Calculated properties

| Compound | Space group | Method | Result |
|---|---|---|---|
| LuTa5C6 | C2/m | r²SCAN | unit cell volume 275.3 Å³; number of formula units Z 2; volume per atom 11.47 Å³ |
| Cs₃TiMo₂S₆O₂₄ | No. 2 | r2SCAN+U | unit cell volume 571.3 Å³; number of atoms in the cell 36 |
| ZnTl₃Cl₅ | No. 140 | PBEsol | unit cell volume 968.3 Å³; number of atoms in the cell 36 |
| hexagonal La2O2S | P-3m1 | r²SCAN | unit cell volume (5 atoms) 99.35 Å³ |